Computed values

1. a-SiO2-Bi2O3-HfO2 (molar ratio 68.6:14.3:17.1): r²SCAN+rVV10 (remark: a learned potential made the glass) cv (harmonic, 500 K) 0.476 kJ/(kg K), cv (harmonic, 600 K) 0.500 kJ/(kg K)
2. HgMg3Te4 (I-42m, tetragonal), (102)-oriented surface: r²SCAN+rVV10 surface energy 0.41 J/m2
3. antiperovskite CInTi3 (Pm-3m, cubic): r2SCAN computed electronic band gap 0.00 eV
4. CaCuO8W2 (P-1, triclinic): r2SCAN energy above the ground-state hull 40 meV per atom, cohesive energy (E_coh) 6.02 eV/atom, ρ 6.59 g cm⁻³, ΔEf with SOC -2.288 eV/atom